double perovskite La2MgRhO6 / hybrid DFT (HSE06) / me* (lightest direction) 2.0 m0 / largest principal electron effective mass 11 m0 / electron DOS effective mass 2.6 m0 / effective density of states in the conduction band at 300 K 1.1e+20 cm^-3 / mh* 4.2 m0 / effective mass of holes mh along the lowest-mass direction 2.9 m0